Computed values

Compound, Space group, Functional, Result
Al2 Sb1 Y5, I4/mcm, r2SCAN, field gradient Vzz (Sb) 1.43 ×10²¹ V/m²; field gradient's asymmetry (Sb) 0.00; quadrupole coupling size (Sb) 18.7 MHz
C1 Si1 V2, P6_3/mmc, r2SCAN, field gradient Vzz (C) -0.05 ×10²¹ V/m²; field gradient's asymmetry (C) 0.00
B2 Ir2 Rh1 Sc1, Cmmm, r2SCAN, field gradient Vzz (Sc) -0.39 ×10²¹ V/m²; field gradient's asymmetry (Sc) 0.70; quadrupole coupling size (Sc) 2.10 MHz; highest NQR line (Sc) 0.426 MHz; field gradient Vzz (Rh) 1.59 ×10²¹ V/m²
C5H9BrI5N5O, P-1, r2SCAN+rVV10, field gradient Vzz (O) -13.8 ×10²¹ V/m²; field gradient's asymmetry (O) 0.83; quadrupole coupling size (O) 8.55 MHz; highest NQR line (O) 2.33 MHz; field gradient Vzz (Br) 5.07 ×10²¹ V/m²; field gradient's asymmetry (Br) 0.39
Ag2 Cs1 Rb3 Sb2, Pm, r2SCAN+rVV10, field gradient Vzz (Cs) -6.00 ×10²¹ V/m²; field gradient's asymmetry (Cs) 0.05; quadrupole coupling size (Cs) 0.497 MHz; highest NQR line (Cs) 0.107 MHz; field gradient Vzz (Ag) -19.2 ×10²¹ V/m²; field gradient's asymmetry (Ag) 0.06
Ni1 Pt2 Sn1, P4/mmm, r2SCAN, field gradient Vzz (Ni) -2.10 ×10²¹ V/m²; field gradient's asymmetry (Ni) 0.00; quadrupole coupling size (Ni) 8.24 MHz; highest NQR line (Ni) 4.12 MHz; field gradient Vzz (Sn) -2.12 ×10²¹ V/m²; field gradient's asymmetry (Sn) 0.00
Ga1 Pd5 Sc1, P4/mmm, r2SCAN, field gradient Vzz (Sc) -0.64 ×10²¹ V/m²; field gradient's asymmetry (Sc) 0.00; quadrupole coupling size (Sc) 3.39 MHz; highest NQR line (Sc) 0.726 MHz; field gradient Vzz (Ga) -1.55 ×10²¹ V/m²; field gradient's asymmetry (Ga) 0.00
Al4 Ca2 Ga3 Ge1, P-4m2, r2SCAN, field gradient Vzz (Ca) 0.64 ×10²¹ V/m²; field gradient's asymmetry (Ca) 0.58; quadrupole coupling size (Ca) 0.627 MHz; highest NQR line (Ca) 0.130 MHz; field gradient Vzz (Ge) -7.86 ×10²¹ V/m²; field gradient's asymmetry (Ge) 0.00
K2HAsO4·6H2O, Cc, r2SCAN, field gradient Vzz (As) 9.39 ×10²¹ V/m²; field gradient's asymmetry (As) 0.28; quadrupole coupling size (As) 70.6 MHz; highest NQR line (As) 35.8 MHz
Cl5 Sc1 Tl2, Cmcm, r2SCAN+rVV10, field gradient Vzz (Tl) -4.42 ×10²¹ V/m²; field gradient's asymmetry (Tl) 0.27; field gradient Vzz (Sc) 3.92 ×10²¹ V/m²; field gradient's asymmetry (Sc) 0.11; quadrupole coupling size (Sc) 20.9 MHz; highest NQR line (Sc) 4.47 MHz
Ir1 Li4 O6 Rh1, C2, r2SCAN, field gradient Vzz (Rh) -2.73 ×10²¹ V/m²; field gradient's asymmetry (Rh) 0.58
Rh4 Ti1 Zn2 Zr1, P4/mmm, r2SCAN, field gradient Vzz (Zr) 0.61 ×10²¹ V/m²; field gradient's asymmetry (Zr) 0.00; quadrupole coupling size (Zr) 2.61 MHz; highest NQR line (Zr) 0.784 MHz; field gradient Vzz (Ti) -0.26 ×10²¹ V/m²; field gradient's asymmetry (Ti) 0.00